Calculated properties

According to GAM, FeAu (space group R-3m) (remark: another spin order may be lower) has a total spin moment of 3.07 μB per formula unit. According to r²SCAN, AlScSrBaPo5 (space group Cmc2_1) has a total spin moment of 0.00 μB/formula unit. At the r²SCAN level, BaLaPd4Ge2Si2 (space group P4/mmm) shows a magnetic moment per formula unit of 0.00 μB. At the r²SCAN level, CrMg4LiF12 (space group P2_12_12) (remark: the magnetic order is undecided) shows a total magnetic moment per formula unit of 3.00 μB. According to r2SCAN+rVV10, VCaLiO4 (space group Cc) has a total spin moment of 0.00 μB per formula unit. According to SCAN, TiMgCs2Br6 (space group P-3m1) (remark: another spin order may be lower) has a net magnetic moment of 2.0 μB per formula unit. According to r²SCAN, Cu3AuBe4 (space group R3) has a magnetic moment of 0.00 μB/formula unit. According to r²SCAN, Pu4PS3 (space group I4/mmm) has a net moment of 0.00 μB per formula unit. At the r2SCAN+U level, nickel chromite (space group I4_1/amd) shows a net magnetic moment of 1.00 μB per formula unit. At the r²SCAN level, Pd2MnSn (space group Fm-3m) shows a magnetic moment per formula unit of 4.39 μB. According to r²SCAN, Th4Si3S (space group I4/mmm) has a magnetic moment of 0.00 μB per formula unit. According to r2SCAN+D4, spinel CdY2S4 (space group Fd-3m) has a net magnetic moment of 0.00 μB/formula unit.